First-principles data

r²SCAN, by a search for non-collinear orders predicts that tetragonal MnMgGe in P4/nmm has a net moment with spins free to turn of 1.74 μB per formula unit.